* orthorhombic ordered Cs0.5Rb1.5CoO2 (Amm2): SevenNet-l3i5 (machine-learned potential) shear modulus (VRH average) 10.16 GPa, E_VRH 26.97 GPa, ν_H 0.327, longitudinal acoustic velocity (polycrystalline average) 3.207 km/s, transverse wave speed c_T in a polycrystalline solid 1.626 km/s, Debye temperature derived from elastic moduli 186.4 K
* tetragonal ordered Ta0.5Nb0.5Mo3 (P4/mmm): r²SCAN mean atoms-in-molecules (AIM) charge on Ta 0.59 e, mean atoms-in-molecules (AIM) charge on Nb 0.65 e, mean atoms-in-molecules (AIM) charge on Mo -0.21 e
* Ca9Sn3N2 (P-3m1), (10-10) surface, ending in 2 Ca over SnN: r²SCAN vacuum work function 3.02 eV
* orthorhombic Ba2ZnSn3 (Pmm2): r²SCAN ⟨V_Bader⟩(Ba) 30.8 Å^3, ⟨V_Bader⟩(Zn) 25.4 Å^3, ⟨V_Bader⟩(Sn) 38.1 Å^3
* rhombohedral YMgFeCo3 (R3m): r²SCAN rigidity modulus 45 GPa, modulus of elasticity 120 GPa
* rhombohedral SrSn3S4 (R3m), carriers: holes: PBEsol, with the gap widened to HSE06's high-frequency dielectric constant with the band gap corrected to the HSE06 value 9.3, static dielectric constant ε_0 with a scissor correction to the HSE06 gap 20.3
* orthorhombic V5Cu (010) (Cmmm), slab thickness = 6.0 Å: r²SCAN average nearest-neighbor distance 2.485 Å, slab thickness d between the centres of the outermost atoms 4.065 Å, min. internuclear distance 2.436 Å
* trigonal LiCaUBr6 (P-31c): r²SCAN+U volume 31.6 Å³/atom
* Er2ZnGe3 (Fmmm): r²SCAN rigidity modulus 16 GPa, modulus of elasticity 44 GPa
* monoclinic Ba3As2S8 (P21/c): r²SCAN+rVV10 shifted to the HSE06 gap computed absorption edge offset above E_g 0.42 eV, direct absorption edge (α = 10 μm⁻¹) 3.56 eV, direct absorption coefficient at 589 nm 0.00 per μm, theoretical maximum power conversion efficiency of a 0.5 μm thick solar cell from direct absorption 4.7 %
* LaWBO6 (P21): r²SCAN CBM effective mass 2.60 mₑ
* Fm-3m NaBr(110) on F-43m LiZnN(110): r²SCAN+rVV10 W_sep 0.626 J/m^2, minimum distance across the interface d_min 2.40 Å, dipole potential step across the interface -0.134 eV
* monoclinic CaPb2Br2Cl4 (Cm): TASK CBM effective mass 0.77 mₑ
* cubic Ni7Hg (Fm-3m): r²SCAN electronic DOS in a window of about ±0.2 eV centered on the Fermi energy 1.103 states/eV per atom, spin polarisation near the Fermi level -72.45 %, highest spin moment of any atom 0.830 μ_B
* MgCu2-type ScNi2(100)/ferroelectric orthorhombic HfO2(100) junction: r²SCAN+rVV10 (remark: this method failed a lab check: work of separation) W_sep 2.54 J/m^2
* orthorhombic Ni3O4 (Cmmm): r²SCAN+U convex hull distance ΔE_hull 10 meV atom⁻¹, crystallographic density D_x 5.75 g/cc